Q: What does r²SCAN+rVV10 give for NiPdSe<sub>4</sub> (P2/m)?
A: The layer thickness z<sub>max</sub> − z<sub>min</sub> from atomic coordinates is 2.64 Å, the monolayer strain on release from the crystal is -2.0 %, the centre-to-centre layer separation in the crystal is 4.92 Å and the distance of closest approach between atoms of different layers is 3.12 Å.

Task: estimate the r²SCAN+rVV10 result for UHIBr (R3m).
Answer: layer thickness z<sub>max</sub> − z<sub>min</sub> from atomic coordinates 4.14 Å, monolayer strain on release from the crystal 0.0 %, centre-to-centre layer separation in the crystal 7.41 Å and distance of closest approach between atoms of different layers 4.02 Å